{"compound": "Mg-Hf-Co compound Mg3HfCo8", "space_group": "P3m1, #156", "method": "DFT-r2SCAN", "density of states at the Fermi level with spin-orbit coupling [per eV per atom]": 0.78, "E_coh (SOC) [eV per atom]": 4.09}
{"compound": "half-Heusler TbNiSb", "space_group": "F-43m", "method": "DFT-r2SCAN", "remark": "signs depend on the cell's orientation", "e14 coefficient [C m⁻²]": 0.36}
{"compound": "Sr2Ir3PdGa4", "space_group": "P-4m2", "method": "DFT-r2SCAN", "formation energy per atom [eV per atom]": -0.68}
{"compound": "hafnium iron phosphide HfFeP", "space_group": "Pnma, #62", "system": "(101)-oriented surface, terminated by HfP over Hf", "method": "DFT-r2SCAN", "displacement of surface hafnium atoms away from the middle of the slab [angstrom]": -0.15, "displacement of surface phosphorus atoms away from the middle of the slab [angstrom]": 0.11}